Simulation summary

According to HSE06, Ti3PtAu2 [P4/mmm] has a unit-cell volume (6 atoms) of 101.6 Å³.
According to PBEsol, monoclinic Zn2Si2AsP3 [No. 5] has a unit-cell volume of 309.0 Å³ and a number of formula units Z of 2.